Computed values

At the r2SCAN+U level, Pb3PuO6 (space group R-3) shows a convex hull distance ΔE_hull of 115 meV per atom and a crystal density of 9.27 g cm⁻³. According to r2SCAN, Ca2InSbO6 (space group C2/m) has a convex hull distance ΔE_hull of 32 meV per atom, a cohesive energy per atom of 5.02 eV per atom, a crystal density of 5.42 g cm⁻³ and a DFT+SOC formation energy of -2.403 eV per atom. According to r2SCAN+rVV10, Cs2Y2NpS6 (space group C2/m) has a convex hull distance ΔE_hull of 0.0 meV per atom, a cohesive energy per atom of 5.16 eV per atom, a crystal density of 4.25 g cm⁻³ and a DFT+SOC formation energy of -2.100 eV per atom. At the r2SCAN+rVV10 level, C8H10N4O2 (space group P21/c) shows a convex hull distance ΔE_hull of 283 meV per atom, a cohesive energy per atom of 4.72 eV per atom and a crystal density of 1.60 g cm⁻³. At the r2SCAN+rVV10 level, Ag2OsBr6 (space group R-3) shows a convex hull distance ΔE_hull of 2 meV per atom, a cohesive energy per atom of 2.96 eV per atom, a crystal density of 6.23 g cm⁻³ and a DFT+SOC formation energy of -0.318 eV per atom. At the r2SCAN level, CeCo5P3 (space group Pnma) shows a convex hull distance ΔE_hull of 0.0 meV per atom, a cohesive energy per atom of 4.94 eV per atom and a crystal density of 7.86 g cm⁻³. According to r2SCAN+U, Sr2FeNpO6 (space group P21/c) has a convex hull distance ΔE_hull of 9 meV per atom, a crystal density of 6.79 g cm⁻³ and a DFT+SOC formation energy of -3.036 eV per atom. According to r2SCAN, La2(CN2)NI (space group Cmmm) has a convex hull distance ΔE_hull of 0.0 meV per atom, a cohesive energy per atom of 5.84 eV per atom, a crystal density of 5.50 g cm⁻³ and a DFT+SOC formation energy of -1.390 eV per atom. At the r2SCAN level, Na2UMo2O10 (space group P212121) shows a convex hull distance ΔE_hull of 2 meV per atom, a cohesive energy per atom of 5.64 eV per atom, a crystal density of 4.27 g cm⁻³ and a DFT+SOC formation energy of -2.492 eV per atom. According to r2SCAN, MgAuF5 (space group P-1) has a convex hull distance ΔE_hull of 17 meV per atom, a cohesive energy per atom of 3.67 eV per atom, a crystal density of 5.50 g cm⁻³ and a DFT+SOC formation energy of -2.329 eV per atom. At the r2SCAN+rVV10 level, K2Tl12O7 (space group P-3) shows a convex hull distance ΔE_hull of 0.0 meV per atom, a cohesive energy per atom of 3.19 eV per atom, a crystal density of 9.19 g cm⁻³ and a DFT+SOC formation energy of -0.747 eV per atom. According to r2SCAN+rVV10, CsHg2InBr4 (space group P1) has a convex hull distance ΔE_hull of 109 meV per atom, a cohesive energy per atom of 2.31 eV per atom, a crystal density of 5.62 g cm⁻³ and a DFT+SOC formation energy of -0.933 eV per atom.